Simulation summary

We ran r2SCAN with HSE06 band edges on a Ca2In/4H-SiC(0001) stack (remark: this method failed its lab check) and found that its electron barrier is 1.08 eV and its hole barrier is 2.05 eV.